First-principles data

compound, space group, method, unit cell volume [Å³], number of atoms in the cell, volume per atom [Å³]
CoGa₂, "I4/mmm, no. 139", DFT-r2SCAN, 177.1, 12, 14.76